Calculated properties

Calculations on As4 Hg1 Zn1(1 1 2) (space group P41) with r²SCAN+rVV10 (remark: may be polar) yield a surface energy of 0.6 J/m2.

Calculations on V2AlC(0001)/Cu2CdGeSe4(103) with r²SCAN+rVV10 yield a shortest distance across of 2.38 Å and an interface dipole of -0.20 eV.